DFT results

Within r2SCAN, Y2Hf2O7 (C2/m, monoclinic) is found to have a unit cell volume of 354.0 Å³ and a number of atoms in the cell of 22. Within r2SCAN+rVV10, Cs4SbCl (P4/mmm, tetragonal) is found to have a unit cell volume (6 atoms) of 319.3 Å³.